First-principles data

With r2SCAN+rVV10, we obtain for AgCa<sub>3</sub>Cu [P2<sub>1</sub>/m, #11] a cell volume V (10 atoms) of 274.4 Å³ and a volume per atom of 27.44 Å³.